AgZn$_2$F$_5$ (Cmcm, no. 63), conduction-band electrons; HSE06 + SOC; Seebeck coefficient at 600 K and a carrier concentration of 1e+18 cm⁻³: -488 uV/K; Seebeck coefficient at 600 K and a carrier concentration of 1e+19 cm⁻³: -292 uV/K; Seebeck coefficient at 600 K and a carrier concentration of 1e+20 cm⁻³: -119 uV/K